Pb4CdS3Se2 [I4mm]
functional: HSEsol
unit cell volume: 513.2 Å³
number of atoms in the cell: 20
volume per atom: 25.66 Å³

nickel ruthenium zinc germanide NiRuZnGe [F-43m]
functional: r2SCAN
unit cell volume: 202.4 Å³
number of formula units Z: 4

tantalum niobium carbide Ta2NbC3 [Immm]
functional: MACE-MPA-0 (machine-learned potential)
unit cell volume (Z = 2): 135.3 Å³
volume per atom: 11.28 Å³

rubidium thallium lead fluoride Rb2TlPbF6 [C2]
functional: r2SCAN
unit cell volume (Z = 2): 406.6 Å³

Rb4Sm3PuS8 [R-3m]
functional: r2SCAN+rVV10
unit cell volume (hexagonal axes): 1355 Å³
number of formula units Z: 3
volume per atom: 28.23 Å³

InGa5N5As [P3m1]
functional: r2SCAN
unit cell volume (12 atoms): 163.7 Å³

manganese boride Mn3B4 [Immm]
functional: PBE
unit cell volume: 111.3 Å³
number of formula units Z: 2

alpha-molybdenum digermanide
functional: MACE-MPA-0 (machine-learned potential)
unit cell volume: 193.9 Å³
number of formula units Z: 4

Ga2SiSe [I-42d]
functional: TM
remark: doubtful: the cell isn't fully relaxed
unit cell volume (Z = 4): 367.2 Å³

hafnium nitride Hf4N3 [I4/mmm]
functional: MACE-MPA-0 (machine-learned potential)
unit cell volume (14 atoms): 185.6 Å³

α-thorium silicate
functional: HSE06
unit cell volume (Z = 4): 321.8 Å³

BaScO4B [P-6]
functional: r2SCAN
unit cell volume: 96.81 Å³
number of atoms in the cell: 7